First-principles data

orthorhombic ZrRuAl (space group Cmcm) by r2SCAN meta-GGA → permittivity at 633 nm (ε1) 6.8, permittivity at 633 nm (ε2) 18